CoAl3 (P63/mmc), +0.75% uniaxial strain along [0001]; LDA; volume: 13.5 Å³ per atom
Bi2Ge2S5 (P-3m1); HSE06; computed least direct gap: 1.03 eV; computed band gap with spin-orbit coupling: 0.61 eV; computed least direct gap with spin-orbit coupling: 0.69 eV